Simulation summary

crystal & symmetry & theory & result \\
\hline
NbMo3S7Se & P3m1 & PBEsol+DMFT & electronic specific heat coefficient 7.26 mJ/(mol K²) \\
ordered Sr$_{0.5}$Ca$_{0.5}$FeAsF & P4mm, No. 99 & DFT (r2SCAN) & entropy of lattice vibrations at 50 K 9.6 J/(mol K); entropy of lattice vibrations at 100 K 36.0 J/(mol K); entropy of lattice vibrations at 200 K 85.6 J/(mol K); entropy of lattice vibrations at 298 K 120.8 J/(mol K); entropy of lattice vibrations at 600 K 187.6 J/(mol K); entropy of lattice vibrations at 1000 K 238.0 J/(mol K) \\